First-principles data

Crystal & Method & Energy stored in the Frenkel pair [eV] & Defect-pair relaxation volume [Å^3] \\
\hline
Tl PKA in GaAs (ε = +1.5%) & DFT-PBEsol & 4.73 & -0.492 \\